Calculated properties

With DFT (r2SCAN), we obtain for Ba3Lu2O9W (P-3m1) a mh* (ab plane) of 1.4 m0 and a mh* along c of 2.3 m0.

With r²SCAN+rVV10, we obtain for Br3CsHg (C2/c) an effective hole mass parallel to b of 1.5 m0, a valence-band hole effective mass at an angle of 19° to the reciprocal axis c* of 2.1 m0 and a hole eff. mass (19° from a) of 2.9 m0.